Simulation summary

YTiSi (P4/nmm) was studied in MACE-MPA-0 (machine-learned potential), where its unit cell volume equals 121.8 Å³ and its number of atoms in the cell equals 6.
Within r2SCAN meta-GGA, RuLuBa2O6 (Fm-3m, cubic) is found to have a unit cell volume (40 atoms) of 568.0 Å³.
Within r2SCAN meta-GGA, Ga3NbB2 (C2, monoclinic) is found to have a unit cell volume of 2068 Å³, a number of formula units Z of 24 and a volume per atom of 14.36 Å³.
Cr4InGeN2 (P-6m2) was studied in r2SCAN meta-GGA, where its unit cell volume (Z = 1) equals 102.0 Å³ and its volume per atom equals 12.75 Å³.